Simulation summary

## CuAl3P2S2 (space group P-4m2, no. 115)
GGA-PBEsol results
cell volume V (Z = 1): 153.9 Å³
volume per atom: 19.24 Å³

## Zn2SeTe (space group R3m)
PBEsol+D3(BJ) results
cell volume V (hexagonal axes, 12 atoms): 290.0 Å³

## K2LaBiS4 (space group P2/m, no. 10)
HSE06 hybrid DFT results
cell volume V: 225.4 Å³
number of formula units Z: 1

## chalcopyrite InAlAs2 (space group I-42d, no. 122)
r2SCAN meta-GGA results
cell volume V (16 atoms): 407.0 Å³

## Sr2SnPbSi (space group Pm, no. 6)
r2SCAN meta-GGA results
cell volume V: 156.5 Å³
number of formula units Z: 1

## Ga2NP (space group P-3m1, no. 164)
DFT-LDA results
cell volume V: 50.89 Å³
number of atoms in the cell: 4

## C24H32Cl2N8O2Pt (space group P-1, no. 2)
r2SCAN+rVV10 results
cell volume V (Z = 1): 670.7 Å³

## ThSi2-type BaGe2 (space group I41/amd)
r2SCAN+D3 results
cell volume V: 331.7 Å³
number of atoms in the cell: 12

## WMoSe4 (space group P-3m1, no. 164)
GFN1-xTB (tight binding) results
cell volume V: 231.9 Å³
number of formula units Z: 2

## HfTe2 (space group P-3m1, no. 164)
rev-vdW-DF2 results
cell volume V: 92.52 Å³
number of formula units Z: 1

## Sc6Ni5Pt (space group Cmmm, no. 65)
r2SCAN meta-GGA results
cell volume V (Z = 2): 383.3 Å³

## KRhSe2 (space group R-3m, no. 166)
GGA-PBEsol results
cell volume V (hexagonal axes): 266.9 Å³
number of formula units Z: 3

## NiAl2 (space group Cmmm, no. 65)
SevenNet-l3i5 (machine-learned potential) results
cell volume V: 158.8 Å³
number of atoms in the cell: 12

## K2Y2PuS6 (space group C2/m, no. 12)
r2SCAN+rVV10 results
cell volume V: 610.5 Å³
number of formula units Z: 2
volume per atom: 27.75 Å³

## PdNi3 (space group P4/mmm)
CHGNet 0.3.0 (machine-learned potential) results
cell volume V (8 atoms): 96.08 Å³
volume per atom: 12.01 Å³

## TlPaO4 (space group I41/a)
r2SCAN meta-GGA results
cell volume V (Z = 4): 323.8 Å³
volume per atom: 13.49 Å³

## B2 TmMg (space group Pm-3m, no. 221)
DFT-LDA results
cell volume V: 51.88 Å³
number of atoms in the cell: 2

## MgMoO4 (space group I41/amd, no. 141)
r2SCAN meta-GGA results
cell volume V (Z = 4): 300.2 Å³

## Ti2AlN3 (space group C2/m, no. 12)
r2SCAN meta-GGA results
cell volume V: 219.9 Å³
number of atoms in the cell: 24

## CoRhSi4 (space group I422, no. 97)
GGA-PBEsol results
cell volume V (Z = 2): 155.3 Å³

## Y2NiAlO6 (space group R-3, no. 148)
GGA-PBEsol results
cell volume V (hexagonal axes, 30 atoms): 305.8 Å³

## Ti4Zn3Ga (space group Pmmm, no. 47)
r2SCAN meta-GGA results
cell volume V: 123.5 Å³
number of formula units Z: 1

## Na2AlI3 (space group Immm)
PET-OMat-S (machine-learned potential) results
cell volume V (12 atoms): 429.7 Å³

## ZrW2C (space group P63/mmc)
HSE12s+SOC results
cell volume V (8 atoms): 118.4 Å³

## TaTc3C (space group Pm-3m, no. 221)
r2SCAN meta-GGA results
cell volume V: 67.25 Å³
number of atoms in the cell: 5

## LaAlSeS (space group Pm, no. 6)
PET-OMat-S+D3(BJ) (machine-learned potential) results
cell volume V: 91.94 Å³
number of formula units Z: 1
volume per atom: 22.98 Å³

## Pb8TeSSe6 (space group P2/m, no. 10)
GGA-PBEsol results
remark: doubtful: it relaxed to a cell whose proportions differ from the given one's by over 8%
cell volume V: 457.5 Å³
number of atoms in the cell: 16
volume per atom: 28.59 Å³

## Ba3Co(CN)3 (space group P63/m, no. 176)
r2SCAN meta-GGA results
cell volume V (Z = 2): 411.2 Å³
volume per atom: 20.56 Å³

## Al8P3NAs4 (space group R3m)
GFN1-xTB (tight binding) results
cell volume V (hexagonal axes): 972.8 Å³
number of atoms in the cell: 48
volume per atom: 20.27 Å³

## Y2V2Si3O12 (space group C2/c, no. 15)
r2SCAN+U+rVV10 results
cell volume V: 934.8 Å³
number of atoms in the cell: 76

## TiS (space group P63/mmc)
GGA-PBE results
cell volume V: 59.44 Å³
number of formula units Z: 2

## CaFeAgSi2 (space group I-4m2, no. 119)
r2SCAN meta-GGA results
remark: not the ground state; doubtful
cell volume V (10 atoms): 177.9 Å³
volume per atom: 17.79 Å³